## CaTaRh in P4/nmm
DFT-r2SCAN results
Ca 3d PDOS at EF (states/eV/Ca atom): 0.33
Ta 5d PDOS at EF (states/eV/Ta atom): 0.70
Rh 4d PDOS at EF (states/eV/Rh atom): 0.21

## Na2EuIO6 in P21/c
DFT-r2SCAN results
energy above hull (E_hull): 0.0 meV per atom
cohesive energy (E_coh): 3.91 eV per atom
mass density: 5.40 g cm⁻³
ΔEf with SOC: -1.642 eV per atom

## Y5PSe5 in C2/m
r2SCAN+rVV10 results
spectral reflectance R(λ) at 450 nm: 19 %
spectral reflectance R(λ) at 550 nm: 14 %
spectral reflectance R(λ) at 633 nm: 8 %
spectral reflectance R(λ) at 650 nm: 8 %

## Li2LaScTe4 in P2/m, with the lattice vectors of Li2LaYTe4
DFT-PBEsol results
minimum optical phonon frequency ω_min at the Γ point (imaginary modes negative): 42.92 1/cm

## SrCdGa3 in I-4m2
DFT-r2SCAN results
real part of the dielectric function at 633 nm: 3.0
imaginary permittivity ε″ at 633 nm: 35

## Sc4IrIn3 in P4/mmm
DFT-r2SCAN results
magnetic moment per atom: 0.00 μB per atom

## FeGaGe in F-43m
DFT-HSE06 results
remark: doubtful: a missing or small moment may come from starting with too little spin, or none
ΔEf: 0.59 eV per atom

## Zn3B7O13Cl in R3c
DFT-r2SCAN results
principal component of the electric field gradient at the zinc site: 7.89 ×10²¹ V/m²
asymmetry parameter of the electric field gradient at Zn: 0.13
Zn NQCC (absolute value): 23.3 MHz
highest ν_NQR(Zn): 6.96 MHz
principal component of the electric field gradient at the chlorine site: -2.59 ×10²¹ V/m²
asymmetry parameter of the electric field gradient at Cl: 0.00

## AgRuTeO6 in P-31c
DFT-r2SCAN results
E(VB) − E(VB−1) in the spin channel of the valence-band maximum: 0.01 eV

## Pd5AgAl6 in P2/m
DFT-r2SCAN results
mean Bader atomic volume of palladium: 22.1 Å3
mean Bader atomic volume of silver: 20.3 Å3
mean Bader atomic volume of aluminum: 7.1 Å3

## (NH4)2HgCl4·H2O in Pbam
r2SCAN+rVV10 results
2p-projected electron count per O site in the occupied bands: 5.0
occupied O 2p band center relative to the valence band maximum: -4.24 eV
3p-projected electron count per Cl site in the occupied bands: 5.6
occupied Cl 3p band center relative to the valence band maximum: -1.34 eV

## HfSnS4 in C2/m
r2SCAN+rVV10 results
computed smallest valence-to-conduction band separation at the same k-point: 1.00 eV
computed electronic band gap Eg with SOC included: 0.37 eV

## Sc2Zr3Zn2 in R3m
DFT-r2SCAN results
modulus of rigidity: 43.7 GPa
E: 112 GPa
transverse contraction ratio: 0.28
mass density: 5.66 g cm⁻³
incompressibility K: 85.2 GPa
universal elastic anisotropy (AU): 0.98

## inverse trirutile Mn2TeO6 in P42/mnm
r2SCAN+U results
electron density-of-states effective mass: 14 mₑ
effective density of states at the conduction band edge at room temperature: 1.3e+21 per cm³
gap to the next-higher conduction band in the same spin channel: 0.00 eV
hole eff. mass: 4.5 mₑ
DOS effective mass m*_DOS (holes): 12 mₑ
Nv at room temperature: 1.1e+21 per cm³

## BaBiCuSe3 in P21/m
r2SCAN+rVV10 results
computed band-gap energy: 0.87 eV

## C4H12CaO10 in P-1, substitutional nitrogen on the oxygen site, 2i, frac. coords. 0.18 0.52 0.41, atomic μ fixed by the host's decomposition phases
r2SCAN+rVV10 with HSE06 band edges results
remark: further charges may be stable
formation energy at the VBM for charge state +1: 0.85 eV
formation energy at the VBM for charge state 0: 3.29 eV
formation energy at the VBM for charge state -1: 5.71 eV

## gallium phosphide (001) covered by ScNi2Ga
r2SCAN with HSE06 band edges results
remark: this method failed its lab check
Ec − EF at the interface: 0.89 eV
EF − Ev at the interface: 1.35 eV

## NaRh2GeAs in I4mm
DFT-r2SCAN results
4s-projected electron count per As site in the occupied bands: 1.6
As 4s-band center vs. EF (occupied states): -12.02 eV
4p-projected electron count per As site in the occupied bands: 3.5
As 4p-band center vs. EF (occupied states): -4.41 eV

## MoMn2Co in Fm-3m
DFT-r2SCAN results
lightness in the CIE L*a*b* color space: 80
CIELAB a* (+ red, − green): 2
yellowness (b*): -2
chroma C*: 3

## TiNiGe in Pnma
DFT-r2SCAN results
volume: 13.7 A^3/atom

## Sc3AgN in I4/mcm
DFT-r2SCAN results
reflectance dip wavelength: 700 nm
reflectance at the dip minimum: 37 %

## wurtzite GaN in P63mc, magnesium at an interstitial site, in the growth regime where the defect forms most readily
r2SCAN with HSE06 band edges results
remark: further charges may be stable
formation energy with the Fermi level at midgap: 2.96 eV

## Rb2Hg2PdCl8 in C2/m
r2SCAN+rVV10 results
remark: without LO-TO splitting
highest optical phonon frequency at Γ: 339 1/cm

## Mn2Ge in P63/mmc, +4.5% shear, axes [0001] and [11-20]
r2SCAN+rVV10 results
computed band-gap energy: 0.00 eV

## LiSi2N3 in Cmc21, substitutional carbon on the nitrogen site, 8b site (0.2, 0.36, 0.13)
r2SCAN with HSE06 band edges results
emission linewidth at room temperature for electron capture by the 0 charge state: 0.65 eV

## La5As2O10Br in C2/m
DFT-r2SCAN results
energy separation ΔE to the next valence band: 0.20 eV

## Ba2MgIrO6 in Fm-3m
a learned potential, quasi-harmonic to first order, on a structure that the potential relaxed and DFT didn't results
direction-averaged linear CTE at room temperature (MLIP): 10.3 ×10⁻⁶ K⁻¹
average coefficient of linear thermal expansion between 300 and 1000 K from a machine-learned interatomic potential: 11.7 ×10⁻⁶ K⁻¹
thermodynamic Grüneisen parameter at room temperature computed with a machine-learned interatomic potential: 1.63
(∂P/∂T)_V at room temperature from a machine-learned interatomic potential: 4.15 MPa/K
linear thermal expansion coefficient along the a axis at room temperature from a machine-learning potential: 10.3 ×10⁻⁶ K⁻¹
linear thermal expansivity parallel to b at room temperature (machine-learned force field): 10.3 ×10⁻⁶ K⁻¹

## MgAg2Sb in P4/mmm
DFT-r2SCAN results
average interband contribution to Im(ε) in the 800–2500 nm range: 8.8

## ordered Ga0.25Al0.75P in P-43m, substitutional vanadium on the gallium site
DFT-HSE06 results
no-phonon line energy for hole trapping by the defect in charge state -1: 1.91 eV
relaxation energy for hole capture in charge state -1: 0.19 eV
average vibrational quantum for hole capture by a center of charge -1: 43 meV
lower-bound estimate of the Huang–Rhys parameter S for hole trapping in charge state -1: 4.5
classical activation barrier to radiationless hole capture at a centre of charge -1: 3.80 eV
vertical emission energy for radiative hole capture by the -1 state: 1.72 eV

## FeSnAl in I4mm
PET-OMat-S (machine-learned potential) results
elastic modulus C44: 63.65 GPa
Poisson's ratio (Voigt–Reuss–Hill average): 0.314
aggregate compressional wave velocity VP: 4.740 km s⁻¹
polycrystalline transverse sound velocity: 2.467 km s⁻¹
Debye temperature (elastic): 326.0 K

## Bi4Ti3O12 in Pc, V on Ti's site, site 2a at 0.58 0.25 0.36, in the growth that favours it most
r2SCAN with HSE06 band edges results
formation energy at the VBM for charge state +1: -1.83 eV
formation energy at the VBM for charge state -1: 3.27 eV
formation energy at the VBM for charge state -2: 6.55 eV

## Tl3Ho2PuS6 in C2/m
r2SCAN+rVV10 results
size of the spin moment μS per plutonium atom with spin-orbit interaction, neglecting 4f moments: 4.53 Bohr magnetons